DFT results

## Pt$_{3}$PdSe$_{8}$ (R-3m, no. 166)
HSE06 + spin-orbit coupling results
intrinsic carrier conc. (T = 300 K): 6.7e+18 per cm³
intrinsic carrier conc. (T = 600 K): 3e+19 per cm³
intrinsic carrier conc. (T = 900 K): 6.7e+19 per cm³

## CuTaGe (Pnma, no. 62)
r2SCAN meta-GGA results
average interband ε₂ between 800 and 2500 nm: 40

## zinc blende AlAs, copper interstitial migration, charge state +1
r2SCAN meta-GGA results
3D migration energy barrier E$_{m}$: 0.37 eV

## CdHg$_{3}$S$_{4}$ (I-42m, no. 121), $\mathrm{Hg_{Cd}}$ center, under the most favorable growth conditions for the defect
r2SCAN+rVV10 with HSE06 band edges results
midgap formation energy: 0.06 eV

## CdLaRbTe$_{3}$ (Cmcm, no. 63)
r2SCAN+rVV10 results
Rb 4p PDOS per atom integrated over occupied states: 6.0
normalized first moment of the occupied Rb 4p projected density of states about the VBM: -10.88 eV
La 5d PDOS per atom integrated over occupied states: 1.9
La 4f PDOS per atom integrated over occupied states: 0.2
normalized first moment of the occupied La 4f projected density of states about the VBM: -0.79 eV
Cd 4d PDOS per atom integrated over occupied states: 10

## CdHgO$_{2}$ (R-3m, no. 166)
r2SCAN meta-GGA results
computed rate of change of the minimum vertical gap with the natural logarithm of volume: -0.01 eV
modulus of hydrostatic compression: 80.9 GPa

## Cd3Se2Te (P3m1)
r2SCAN meta-GGA results
ΔH$_{f}$: -0.67 eV atom⁻¹

## Ag$_{5}$Ru$_{2}$La$_{4}$ (P2/m, no. 10)
r2SCAN meta-GGA results
unscreened free-electron (Drude) plasma energy: 2.66 eV
minimum unscreened ħω_p over polarizations: 2.35 eV
energy of the lowest-lying plasmon: 11.25 eV
localized surface plasmon resonance quality factor −ε$_{1}$/ε$_{2}$ at 633 nm: 0.09
solar absorptance of an opaque sample: 42 %
visible light transmittance of a 10 nm film: 24 %

## GaAlBaB$_{2}$O$_{7}$ (R3, no. 146)
r2SCAN meta-GGA results
mass density: 3.338 g/cm3
average nearest-neighbor distance: 1.564 Å
unit-cell edge length a: 5.033 Å
lattice parameter c: 25.01 Å
mean interatomic distance between gallium and its 4 nearest neighbouring atoms: 1.830 Å
mean interatomic distance between aluminum and its 4 nearest neighbouring atoms: 1.742 Å

## IrMn$_{3}$ (P6$_{3}$/mmc, no. 194)
r2SCAN meta-GGA results
modulus of rigidity: 56 GPa

## Sr$_{3}$Ba$_{2}$Ge$_{2}$N$_{6}$ (C2/c, no. 15)
HSE06 hybrid DFT results
computed band-gap energy: 2.42 eV

## Hf$_{4}$Sc$_{3}$ (P6$_{3}$/m, no. 176)
r2SCAN meta-GGA results
avg. Bader vol. (Sc): 15.7 Å^3
avg. Bader vol. (Hf): 28.7 Å^3

## Sr$_{2}$BaAs$_{2}$ (P-3m1, no. 164), $\mathrm{V_{As}}$ center
r2SCAN+rVV10 with HSE06 band edges results
remark: further charges may be stable
(2+/1+) double donor level above the valence band: 0.98 eV
(2+/1+) double donor level below the conduction band: 1.05 eV

## MgTe (F-43m)
r2SCAN+rVV10 with HSE06 band edges results
p-type doping limit above the VBM: 0.27 eV
E$_{C}$ − E$_{F}$ at the n-type dopability limit: -0.05 eV

## C9H9NO5S (P-1)
r2SCAN+rVV10 results
avg. Bader charge (C): 0.17 e
avg. Bader charge (H): 0.28 e
avg. Bader charge (O): -1.33 e
avg. Bader charge (N): -1.37 e
avg. Bader charge (S): 3.95 e

## ZrHfGe$_{2}$ (Pmc2$_{1}$, no. 26)
r2SCAN meta-GGA results
elastic stiffness C11: 205 GPa
elastic stiffness C12: 77.4 GPa
elastic stiffness C13: 109 GPa
elastic stiffness C22: 272 GPa
elastic stiffness C23: 73.7 GPa
elastic stiffness C33: 217 GPa

## Ga$_{2}$Au$_{3}$Pt (Cmc2$_{1}$, no. 36)
r2SCAN meta-GGA results
computed band-gap energy: 0.00 eV

## UCaSr$_{2}$N$_{4}$ (P2/m, no. 10)
HSE06 hybrid DFT results
computed min. direct gap: 2.15 eV
computed electronic band gap E$_{g}$ with SOC included: 1.86 eV
computed minimum direct band gap with spin-orbit coupling: 1.98 eV

## Cu3InSn3Bi (Pmm2), at 1.5 GPa
r2SCAN meta-GGA results
atomic volume: 22.2 Å3/atom

## BaCa2Ge2 (P21/m)
r2SCAN meta-GGA results
ΔH$_{f}$: -0.66 eV atom⁻¹

## ZrMo2O8 (P-3m1), electrons
HSE06 + spin-orbit coupling results
Seebeck coefficient at 300 K and a carrier concentration of 1e+18 cm⁻³: -561 uV/K
Seebeck coefficient at 300 K and a carrier concentration of 1e+19 cm⁻³: -366 uV/K
Seebeck coefficient at 300 K and a carrier concentration of 1e+20 cm⁻³: -192 uV/K
Seebeck coefficient at 300 K and a carrier concentration of 1e+21 cm⁻³: -69 uV/K

## Ti12Mn12C5 (F-43m), double counting: fixed, bands: pbesol, kelvin: 600
PBEsol+DMFT at 600 K with a fixed double counting, paramagnetic results
charge gap of the paramagnetic DMFT solution: 0.0 eV
effective mass enhancement from dynamical mean-field theory: 2.67
linear specific-heat coefficient γ (DMFT, per f.u.): 219.3 mJ/(mol K²)
largest persistent on-site moment along one axis in the paramagnetic DMFT solution: 1.74 Bohr magnetons
maximum instantaneous local moment along a single axis (DMFT): 2.68 Bohr magnetons

## Pmmn Ag3Sn(001) on Pmn21 AgCu2PS4(110)
r2SCAN+rVV10 results
remark: this method failed a lab check: work of separation
work of interfacial separation: 0.62 J m-2

## NiMgCaF₆ (P3̄1c, No. 163)
r2SCAN+U results
high-frequency edge of the phonon DOS: 553 cm-1
highest Γ-point LO phonon wavenumber: 553 cm-1
average phonon frequency ⟨ω⟩: 288 cm-1
Debye temperature from the mean phonon frequency: 553 K
maximum phonon gap: 0 cm-1
vibrational zero-point energy: 53.6 meV/atom

## SrAl2S4 (R-3m)
r2SCAN+rVV10 results
modulus of rigidity: 20 GPa
modulus of elasticity in tension: 52 GPa

## AlTa$_{2}$ZrC$_{2}$ (P6$_{3}$mc, no. 186)
SCAN results
electronic density of states near the Fermi level (within about 0.4 eV): 0.284 states/eV per atom

## Ag$_{4}$Pd$_{3}$ (Immm, no. 71)
r2SCAN meta-GGA results
PDOS(E$_{F}$) of palladium 4d orbitals per eV per atom of Pd: 0.49
PDOS(E$_{F}$) of silver 4d orbitals per eV per atom of Ag: 0.052

## Au$_{4}$Ag$_{3}$Mg (I4/mmm, no. 139)
r2SCAN meta-GGA results
magnesium electric field gradient (V$_{zz}$): -0.28 ×10²¹ V/m²
asymmetry parameter of the electric field gradient at Mg: 0.00
modulus of the magnesium nuclear quadrupole coupling e²Qq/h: 1.34 MHz
highest nuclear quadrupole resonance frequency of magnesium: 0.401 MHz

## PdCoSr$_{2}$O$_{6}$ (P-1, no. 2)
r2SCAN+U results
bulk modulus B: 119 GPa

## AlIn$_{6}$N$_{6}$Sb (R3m, no. 160)
GGA-PBEsol results
atomic volume: 16.7 Å3/atom

## MnAcBaO$_{4}$ (I4mm, no. 107)
r2SCAN meta-GGA results
Curie temperature: 362 K
mean-field critical temperature: 669 K
Weiss constant θ: 669 K
energy span of the magnon dispersion: 171 meV

## CuNbZr (P4/nmm, no. 129)
r2SCAN meta-GGA results
bulk modulus B: 136 GPa